Calculated properties

Q: What does vdW-DF-cx give for Ge2 Te3 (#162)?
A: The formation energy from the elements is -0.03 eV atom⁻¹.

Q: What does r²SCAN give for a (0 1 1) slab of Cl1 K1 O3 (#62) (O-terminated, with O and Cl beneath)?
A: The computed E_g(surface) is 5.94 eV.

Task: estimate the r²SCAN result for Au2RuO5 (Pmma).
Answer: magnetization M 0.00 μB/atom

As measured, Al2 Ca3 P4 (monoclinic, C2/c) has a density of 2.474 g/cm³ (200 K, calculated from X-ray cell).
Q: What does r²SCAN give for Al2 Ca3 P4 (#58)?
A: The shear modulus is 39.1 GPa, the elastic modulus is 95.5 GPa, the transverse contraction ratio is 0.22, the D_calc is 2.47 g cm⁻³, the bulk modulus of elasticity is 52.4 GPa and the universal anisotropic index is 1.0.

Q: What does r²SCAN give for Au3 Ba1 Mg5 (#63)?
A: The n(Ba 5p) per atom summed over filled states is 6.0, the centre of gravity of the occupied Ba 5p states with respect to the Fermi energy is -14.03 eV, the n(Au 5d) per atom summed over filled states is 9.8 and the centre of gravity of the occupied Au 5d states with respect to the Fermi energy is -4.98 eV.

Task: estimate the HSE06 with r2SCAN's spin-orbit shift result for InSe/CdPSe3 bilayer.
Answer: computed energy gap of CdPSe3 2.368 eV and computed energy gap of InSe 2.388 eV

Task: estimate the r2SCAN+rVV10 result for Bi1 Co1 S1 (#198).
Answer: D_calc 9.54 g cm⁻³, energy relative to competing phases 114 meV/atom and cohesive energy E_c 3.73 eV atom⁻¹

Task: estimate the r2SCAN+rVV10 result for O6 Si1 Sn1 Zr1 (#33).
Answer: magnetization M 0.00 μB/atom

Q: What does r²SCAN give for a (1 0 1) slab of Al2 Ge1 Hf1 (#139) (Al-terminated, with Hf beneath)?
A: The vacuum work function is 4.45 eV.

Task: estimate the r²SCAN result for Fe6ZnSi (P4/mmm) (on the lattice of Fe6SnSi) (remark: doubtful: it relaxed to a cell whose proportions differ from the given one's by over 8%).
Answer: mean density of states in a window of roughly ±0.2 eV centred on E_F 0.567 states/eV per atom, spin polarization near the Fermi level -34.41 % and largest atomic spin magnetic moment 2.741 Bohr magnetons

Q: What does r2SCAN+SOC give for holes in AgCu2PSe4 (I-42m) (remark: The undoped crystal's own electrons and holes change the coefficient by 10 μV/K or more up to 10¹⁸ per cm³ at 600 K and up to 10¹⁹ at 900 K, and the second set's often at heavier doping and lower temperature too. Those values, of which some even have their sign reversed, hang on the gap, and on giving electrons and holes the same relaxation time. r2SCAN usually makes a gap too narrow. HSE06 gives these bands a gap of 1.22 eV)?
A: The thermoelectric power (TEP) at 600 K with doping of 1e+18 per cubic centimetre is 573 μV/K, the thermoelectric power (TEP) at 600 K with doping of 1e+19 per cubic centimetre is 468 μV/K, the thermoelectric power (TEP) at 600 K with doping of 1e+20 per cubic centimetre is 288 μV/K and the thermoelectric power (TEP) at 600 K with doping of 1e+21 per cubic centimetre is 142 μV/K.

Task: estimate the r2SCAN+rVV10 result for Bi1 Cl8 Na2 Pb1 (#10).
Answer: formation energy from the elements -1.44 eV atom⁻¹

Q: What does r²SCAN give for Al1 Ge1 V1 (#129)?
A: The bulk modulus B_0 is 131 GPa.

Task: estimate the r2SCAN+rVV10 with HSE06 band edges result for cubic SrN2O6(100) on cubic Cu3TaSe4(100).
Answer: VBM of SrN2O6 relative to Cu3TaSe4 -4.50 eV and CBM of SrN2O6 relative to Cu3TaSe4 -1.11 eV

Task: estimate the r2SCAN+rVV10 and HSE06 result for Cl1 O1 Yb1 (#166).
Answer: static dielectric constant 7.2

Q: What does r²SCAN give for Mg1 Pd1 Pt1 (#62)?
A: The density of states at the Fermi energy including spin-orbit interaction is 0.37 per eV per atom.